1. dilithium tetraborate (I41cd): r2SCAN+rVV10 density 2.48 g/cm3, energy relative to competing phases 0 meV per atom, cohesive energy per atom 6.34 eV per atom [expt.: density = 2.42 g/cm³]
2. Ge2H7Cl3 (P1): rev-vdW-DF2 density 1.95 g/cm3, energy relative to competing phases 106 meV per atom
3. ZrHf2B6 (R-3m): PBEsol density 9.610 g/cm3, average distance from each atom to its closest neighbor 2.040 Å, unit-cell edge length a 5.431 Å, c 10.41 Å, mean nearest-neighbour (NN) distance of hafnium for a coordination number of 12 2.507 Å, mean nearest-neighbour (NN) distance of zirconium for a coordination number of 12 2.509 Å
4. Cu3Sr2O5 (Immm): r2SCAN density 5.99 g/cm3, energy relative to competing phases 39 meV per atom, cohesive energy per atom 4.61 eV per atom
5. iron digermanide (Fm-3m): r2SCAN density 6.92 g/cm3, energy relative to competing phases 244 meV per atom, cohesive energy per atom 3.93 eV per atom, electronic density of states at the Fermi level N(E_F) 0.53 per eV per atom [expt.: FeGe2 (tetragonal, I4/mcm): density = 7.7 g/cm³]
6. caesium hydrogen sulfate (P21): r2SCAN density 3.32 g/cm3, energy relative to competing phases -19 meV per atom, cohesive energy per atom 4.15 eV per atom [expt.: CsHSO4 (P21/c): density = 3.352 g/cm³ (289 K)]
7. SnRbCl2F (Cmcm): r2SCAN+rVV10 density 3.27 g/cm3, energy relative to competing phases 78 meV per atom, cohesive energy per atom 3.53 eV per atom
8. PtLaSb (P63/mmc): r2SCAN density 9.85 g/cm3, energy relative to competing phases -93 meV per atom, electronic density of states at the Fermi level N(E_F) 0.26 per eV per atom